DFT results

| formula | space group | case | functional | result |
|---|---|---|---|---|
| TlCuThSe3 | Cmcm | - | r²SCAN+rVV10 | formation energy -1.22 eV per atom |
| WAl5 | R32 | under uniaxial strain of +3.6% in the [1-100] direction, other dimensions fixed | DFT (PBEsol) | wavenumber of the lowest-lying optical phonon at the Brillouin zone centre (negative if imaginary) 136.5 1/cm |